Calculated properties

Q: What does vdW-DF-C09 give for AlSbO3 [R3m]?
A: The conventional cell volume (hexagonal axes, Z = 3) is 168.3 Å³.

Q: What does DFT (r2SCAN) give for Ba1 Bi1 Ca1 Cd1 P1 [#36]?
A: The conventional cell volume (Z = 4) is 616.9 Å³.